DFT results

Crystal & Symmetry & Case & Functional & Result \\
\hline
Co2Ni & Cmcm & (110) surface, ending in half a plane of Co over CoNi & DFT (r2SCAN) & outer atoms move out from slab middle (Co) -0.14 Å \\
Cr₂CaP₂ & #139 & (001) face, top layer half a layer of Ca, then P & DFT (r2SCAN) & outer atoms move out from slab middle (Ca) -0.40 Å \\
AgInAl4Te8 & C2 & (100) surface, ending in Te (out of AlTe2) over AlTe (out of AlTe2) and Te & r2SCAN+rVV10 & outer atoms move out from slab middle (Te) 0.03 Å \\
IrLaBa₃O₆ & #167 & (112̄0) face, top layer 2 Ba, then 2 O & DFT (r2SCAN) & outer atoms move out from slab middle (Ba) -0.19 Å \\
ZrMg₇ & #139 & (103) face, top layer half a layer of Mg, then Mg and Mg & DFT (r2SCAN) & outer atoms move out from slab middle (Mg) -0.19 Å \\
CaRh2P2 & I4/mmm & (101) surface, ending in P over Rh & DFT (r2SCAN) & outer atoms move out from slab middle (P) 0.04 Å \\
NaBr·2H₂O & #14 & (100) face, top layer 2 H, then Br & r2SCAN+rVV10 & outer atoms move out from slab middle (H) 0.01 Å \\
Ba3Bi2(PO4)4 & C2/c & (100) surface, ending in Ba over O & DFT (r2SCAN) & outer atoms move out from slab middle (Ba) -0.30 Å \\
Co₅Si & #59 & (130) face, top layer Co₅Si, then Co₅Si & DFT (r2SCAN) & outer atoms move out from slab middle (Si) 0.07 Å \\
ScBiS₃ & #11 & (102̄) face, top layer S, then ScS & r2SCAN+rVV10 & outer atoms move out from slab middle (S) 0.02 Å \\
Sr2Fe2OSe2F2 & I4/mmm & (101) surface, ending in half a plane of Fe over Se & DFT (r2SCAN) & outer atoms move out from slab middle (Fe) -0.63 Å \\
Cr₄NiCuSe₈ & #216 & (110) face, top layer half a layer of Cr₂Se₄, then CuNiCr₂Se₄ & DFT (r2SCAN) & outer atoms move out from slab middle (Cr) -0.26 Å \\
CdMg₃Se₄ & #215 & (100) face, top layer half a layer of Mg, then 2 Se & r2SCAN+rVV10 & outer atoms move out from slab middle (Mg) -1.19 Å \\
Ruddlesden-Popper Sr3Fe2O6 & I4/mmm & (101) surface, ending in FeO over O & r2SCAN+U & outer atoms move out from slab middle (Fe) -0.14 Å; outer atoms move out from slab middle (O) 0.09 Å \\
C₈H₁₁NO₇ & #2 & (011̄) face, top layer H, then O, half a layer of H, half a layer of H, H, NHO, H₂O and H₃O & r2SCAN+rVV10 & outer atoms move out from slab middle (H) -0.89 Å \\
brezinaite (Cr₃S₄) & #12 & (201̄) face, top layer S, then Cr & DFT (r2SCAN) & outer atoms move out from slab middle (S) -0.03 Å \\
Cs2KRh(CN)6 & P21/c & (010) surface, ending in N over CN and C & DFT (r2SCAN) & outer atoms move out from slab middle (N) -0.16 Å \\
Ga₆Cr₂Zr₃ & #59 & (011) face, top layer half a layer of Cr, then Ga & DFT (r2SCAN) & outer atoms move out from slab middle (Cr) -0.21 Å \\
PuIr2Si2 & P4/nmm & (100) surface, ending in PuIr2Si2 over PuIr2Si2 & DFT (r2SCAN) & outer atoms move out from slab middle (Pu) -0.05 Å; outer atoms move out from slab middle (Si) 0.07 Å \\
RuSnTe & #14 & (010) face, top layer Sn, then Te & DFT (r2SCAN) & outer atoms move out from slab middle (Sn) 0.11 Å \\
AlRu₆Si₅ & #71 & (011) face, top layer half a layer of Al, then Ru & DFT (r2SCAN) & outer atoms move out from slab middle (Al) -0.06 Å \\
Cu₂GdSi₂ & #139 & (103) face, top layer Cu, then Si & DFT (r2SCAN) & outer atoms move out from slab middle (Cu) -0.31 Å \\
NbHfC₂ & #166 & (0001) face, top layer half a layer of Nb, then C & DFT (r2SCAN) & outer atoms move out from slab middle (Nb) -0.29 Å \\
K2SnCl4·H2O & Pnma & (011) surface, ending in K over ClH & DFT (r2SCAN) & outer atoms move out from slab middle (K) -0.23 Å \\